When Hf2Ti5 [R-3m] (double counting: fixed, bands: pbesol, kelvin: 600) is calculated with PBEsol+DMFT at 600 K with a fixed double counting, the magnetic ions' share of the states at the poorer edge of the gap by DMFT, taken as 0 if there is no gap or a wide band sets it is 0.00 % and the electronic heat capacity coefficient by DMFT is 26.6 mJ/(mol K²). We ran PBEsol+DMFT on TiTaIn2 (110) [P4/mmm] (4.1 Å thick film) and found that its electronic heat capacity coefficient γ is 34.584 mJ/(mol K²). We ran r2SCAN on NaGe6As6 [C2/m] and found that its energy above hull is 40 meV/atom, its cohesive energy is 3.30 eV/atom, its states at Fermi level is 0.32 per eV per atom, its unenhanced Sommerfeld coefficient is 9.9 mJ/(mol K²) and its density is 4.81 g/cm³. When Ag3Sb4Te8 [C2/m] is calculated with r2SCAN+rVV10, the energy above hull is 45 meV/atom, the cohesive energy is 2.78 eV/atom, the states at Fermi level is 0.45 per eV per atom, the unenhanced Sommerfeld coefficient is 15.8 mJ/(mol K²), the density is 6.97 g/cm³ and the formation energy with spin-orbit coupling is -0.062 eV/atom.